DFT results

We ran r2SCAN on AgCd2TeO6 (space group #1) and found that its field gradient Vzz (Ag) is -6.26 ×10²¹ V/m², its field gradient's asymmetry (Ag) is 0.37, its field gradient Vzz (Te) is -7.63 ×10²¹ V/m² and its field gradient's asymmetry (Te) is 0.13.
We ran HSE06 on NH4I3 (space group #62) and found that its computed band gap is 2.6 eV.
We ran MACE-MPA-0 (machine-learned potential) on ZrPd3Ge2Si2 (space group #6) (remark: doubtful: it relaxed to a cell whose proportions differ from the given one's by over 8%) and found that its bulk modulus is 107 GPa.
We ran r2SCAN+rVV10 on C12H12NaO12Sm (space group #20) and found that its hole mass (along c) is 1.1 m_e.
We ran r2SCAN+SOC on CsUO2(SeO3)Cl (space group #14) and found that its valence spin splitting is 0.00 meV, its valence spin splitting coefficient α is 0.00 eV Å, its conduction spin splitting is 0.00 meV and its conduction spin splitting coefficient α is 0.00 eV Å.
We ran r2SCAN on Sc2FeAl3 (space group P63/mmc) and found that its mean Bader charge (Sc) is 1.42 e, its mean Bader charge (Fe) is -1.91 e and its mean Bader charge (Al) is -0.31 e.
When LiHf3NiPt2AlSn2 (space group #44) is calculated with PBEsol, the net moment is 0.0 μB per atom.
We ran r2SCAN on Y2ScInS6 (space group R3) (at 600 K) and found that its median free path (heat carriers) is 19 nm, its median speed (heat carriers) is 2.4 km/s and its median lifetime (heat carriers) is 6.3 ps.
We ran r2SCAN on SrMgSn(PO4)2 (space group #2) and found that its electrons per atom (filled shells, O 2p) is 5.1 and its band centre from the valence band top (filled shells, O 2p) is -3.47 eV.
We ran r2SCAN on CaHfCu2 intermetallic (space group #123) and found that its width of hyperbolic range is 0.00 eV and its mean interband ε2 from 800 to 2500 nm is 24.
When ordered Ge0.625Sn0.375 (space group #115) is calculated with r2SCAN, the density of states within about 0.2 eV of the Fermi level is 0.053 states/eV per atom.
We ran r2SCAN on Fe2Co3Pt4 intermetallic (space group #12) and found that its resistivity times mean free path along worst axis is 15.7 ×10⁻¹⁶ Ω m² and its spin polarisation of current is 61 %.
When the orthorhombic perovskite BaTiO3 (100)/tetragonal GeO2 (100) heterojunction is calculated with r2SCAN+rVV10 with HSE06 band edges, the valence offset (film less substrate) is 0.81 eV and the conduction offset (film less substrate) is 0.58 eV.
When SrGdSi4N7 (space group #186) is calculated with r2SCAN, the energy above hull is 26 meV/atom, the cohesive energy is 5.89 eV/atom and the density is 4.84 g/cm³.
When HoRh intermetallic (space group #221) is calculated with rVV10 (remark: 4f moments left out), the net moment is 0.0 μB per atom.
When InVO3 (indium vanadium oxide) (space group #54) is calculated with r2SCAN+U, the energy of formation is -2.2 eV per atom.
We ran r2SCAN+SOC on free holes in takedaite (calcium orthoborate) and found that its highest power factor over relaxation time (300 K) is 15 ×10¹⁰ W/(m K² s), its highest power factor over relaxation time (600 K) is 29 ×10¹⁰ W/(m K² s) and its highest power factor over relaxation time (900 K) is 34 ×10¹⁰ W/(m K² s).
We ran r2SCAN+U on AgV2O5 (space group Pnma) and found that its density is 4.56 g/cm³ and its energy above competing phases is 15 meV/atom.
When KNaTiF6 (potassium sodium titanium fluoride) (space group #149) is calculated with PBEsol, the energy of formation is -3.2 eV per atom.
When LiWF6 (lithium tungsten fluoride) (space group #2) is calculated with r2SCAN+U, the mean Bader charge (Li) is 0.93 e, the mean Bader charge (W) is 3.22 e and the mean Bader charge (F) is -0.69 e.
When a Hf2Ge (211)/CaO (100) stack is calculated with r2SCAN+rVV10, the shortest distance across is 2.08 Å and the interface dipole is 3.33 eV.
When Ni3VO4(AsO4) (space group #12) is calculated with HSE06, the electronic permittivity is 4.27, the refractive index is 2.07, the birefringence is 0.029, the reflectance below the gap is 0.121 and the electronic polarisability is 17.2 Å³ per formula unit.
We ran r2SCAN on AgNbS3 (space group Cmcm) (at 300 K) and found that its lattice thermal conductivity within one 100 nm grain (a) is 5.5 W/(m K), its lattice thermal conductivity within one 100 nm grain (b) is 1.0 W/(m K) and its lattice thermal conductivity within one 100 nm grain (c) is 5.9 W/(m K).
We ran r2SCAN+rVV10 on BaCa5Te6 (space group C2/m) and found that its elastic constant (C11) is 71.0 GPa, its elastic constant (C12) is 20.5 GPa, its elastic constant (C13) is 27.4 GPa, its elastic constant (C22) is 70.8 GPa, its elastic constant (C23) is 27.2 GPa and its elastic constant (C33) is 64.0 GPa.
When a neutral Pd-on-Al antisite (8-fold site) in Pd5CuAl6 (space group P2/m) (24-atom cell, from the pure elements) is calculated with PBEsol, the defect formation energy is 0.3 eV.
When Mg2TiSn (space group P4/mmm) is calculated with r2SCAN, the lattice constant a is 4.230 Å, the lattice constant c is 4.411 Å, the density is 4.526 g/cm³ and the mean distance to the nearest neighbour is 2.991 Å.
We ran r2SCAN+rVV10 on GeAsSe (space group #52) and found that its energy of formation is -0.2 eV per atom.
We ran r2SCAN on LiTlHfF6 (lithium thallium hafnium fluoride) (space group #149) and found that its volume is 17 Å³ per atom.
When BaAlSiF (space group #129) is calculated with r2SCAN, the volume is 22 Å³ per atom.
We ran r2SCAN+rVV10 with HSE06 band edges on N on O's site in C16H12K2O6 (space group P21/c) (site 4e at 0.42 0.24 0.42) and found that its transition level above valence band (0/-1) is 2.66 eV and its transition level below conduction band (0/-1) is 2.04 eV.
We ran r2SCAN on La3CuO6 (lanthanum copper oxide) (space group #36) and found that its electron density of states mass is 10 m_e, its effective density of conduction states at 300 K is 7.9e+20 per cm³, its distance to the next conduction band of its spin is 0.00 eV, its distance to the conduction bottom of the other spin is 3.40 eV, its hole mass is 4.7 m_e and its hole density of states mass is 5.1 m_e.
When C22H24Cl4Cu2N6S2 (space group #2) is calculated with r2SCAN+rVV10, the electrons per atom (filled shells, C 2p) is 2.7, the band centre from the valence band top (filled shells, C 2p) is -5.57 eV, the electrons per atom (filled shells, S 3p) is 3.9, the band centre from the valence band top (filled shells, S 3p) is -3.01 eV, the electrons per atom (filled shells, Cl 3p) is 5.6 and the band centre from the valence band top (filled shells, Cl 3p) is -1.75 eV.